Task: estimate the r²SCAN+rVV10 result for Pb2Hf3S8 (C2/m).
Answer: unit cell volume (26 atoms) 645.3 Å³